Computed values

* monoclinic FeNa3Ni2O6 (C2/m): r2SCAN+U magnetic moment per atom 0.00 μB/atom
* YAg40Sb7S32 (Cm): r2SCANh magnetic moment per atom 0.00 μB/atom
* BaAu2SnTe4 (P-421c): r²SCAN magnetic moment per atom 0.00 μB/atom
* tetragonal FeO6TaTi (P42nm): r2SCAN+U magnetic moment per atom 0.00 μB/atom